DFT results

We ran r2SCAN meta-GGA on LiLa2AgO2S2 (space group #115) and found that its E_form is -2.5 eV/atom.
When La2PtAu3Ge4 (space group P-4m2) is calculated with r2SCAN meta-GGA, the calculated electronic band gap is 0.0 eV.
When Sr3Y3ScS8 (space group #166) is calculated with r2SCAN meta-GGA, the plasma frequency ω_p is 3.15 eV, the √⟨v_F²⟩ is 5.92 ×10⁵ m/s, the bulk resistivity × electron mean free path is 29.7 ×10⁻¹⁶ Ω m², the minimum unscreened plasma frequency is 2.96 eV, the plasma frequency along the direction where it is highest is 3.24 eV and the product of resistivity and electron mean free path along the most favourable axis is 28.9 ×10⁻¹⁶ Ω m².
We ran r2SCAN meta-GGA on ordered Mo0.25W0.75O2 (space group #221) (remark: doubtful) and found that its hole conductivity effective mass (directional harmonic mean) is 0.878 m_0.